DFT (r2SCAN) gives SrCaGa intermetallic (space group I4mm) an electrons per atom (filled shells, Ga 4s) of 1.7, a band centre from the Fermi level (filled shells, Ga 4s) of -5.75 eV, an electrons per atom (filled shells, Ga 4p) of 3.0 and a band centre from the Fermi level (filled shells, Ga 4p) of -1.25 eV.